## Pm2AuZn (P4/mmm)
PBEsol, harmonic results
mean force constant of Zn by PBEsol: 47 N/m